{"compound": "In₂Ba₂O₅", "space_group": "P4/mmm", "method": "DFT (r2SCAN)", "ΔE(VB1–VB2) [eV]": 0.02}
{"compound": "CuC4N10H10Br2", "space_group": "P-1", "method": "r2SCAN+rVV10", "magnetic polarization J [T]": 0.041}
{"compound": "YSiBO₅", "space_group": "P3₁", "method": "hybrid DFT (HSE06)", "high-frequency dielectric constant": 3.10, "refractive index": 1.76, "birefringence magnitude": 0.016, "reflectance R (hν < Eg)": 0.076, "electronic part of the polarisability (αel) [Å³ per formula unit]": 8.23}
{"compound": "Cu₃Pd₅", "space_group": "Fmmm", "method": "DFT (r2SCAN)", "ħω_p [eV]": 4.86, "square root of the mean-square Fermi velocity [×10⁵ m/s]": 4.10, "λ × ρ0 [×10⁻¹⁶ Ω m²]": 10.4, "minimum plasma frequency [eV]": 4.00, "ωp,max [eV]": 5.34, "ρλ product along the best axis [×10⁻¹⁶ Ω m²]": 8.91}
{"compound": "Li2SrGeS4", "space_group": "I-42m", "method": "DFT (r2SCAN)", "frequency of the most intense IR-active phonon [cm⁻¹]": 368, "intensity of the strongest IR band [km/mol]": 1390, "sum of IR intensities [km/mol]": 2866, "highest polar LO phonon frequency [cm⁻¹]": 450}
{"compound": "h-BN", "space_group": "P63/mmc", "system": "Ru on B's site", "method": "r2SCAN+rVV10 with HSE06 band edges", "(+1/0) donor level above the valence band [eV]": 1.96, "(+1/0) donor level below the conduction band [eV]": 3.56, "(0/-1) acceptor level above the valence band [eV]": 3.19, "(0/-1) acceptor level below the conduction band [eV]": 2.33}
{"compound": "VTi₃C₂Si₂", "space_group": "P3m1", "method": "DFT (r2SCAN)", "remark": "doubtful", "λep": 0.553}
{"compound": "PtSe2", "space_group": "R-3m", "method": "HSE06 with spin–orbit coupling", "σ/τ at zero doping and T = 300 K [×10¹⁸ per Ω m s]": 0.00069, "σ/τ at zero doping and T = 600 K [×10¹⁸ per Ω m s]": 0.16, "σ/τ at zero doping and T = 900 K [×10¹⁸ per Ω m s]": 1.2}
{"compound": "ZnMg₂CdS₄", "space_group": "P3m1", "system": "P3m1 ordering, 40% unlike pairs", "method": "DFT (r2SCAN)", "theoretical electronic band gap [eV]": 2.50}
{"compound": "Cs2Ce2ScS6", "space_group": "C2/m", "method": "r2SCAN+rVV10", "shortest Sc–S distance [angstrom]": 2.62, "shortest Ce–S distance [angstrom]": 2.78, "shortest Cs–S distance [angstrom]": 3.47}
{"compound": "ZrRu₂Si", "space_group": "Fm3̄m", "method": "DFT (r2SCAN)", "average volume per atom [A^3/atom]": 14.7}
{"compound": "MoTlCl₅", "space_group": "P1̄", "method": "r2SCAN+U+rVV10", "electron effective mass me* (3° off the b-axis) [m_0]": 0.64, "effective mass of electrons at an angle of 6° to [101̄] [m_0]": 3.0, "effective mass of electrons at an angle of 20° to [11̄1] [m_0]": 11}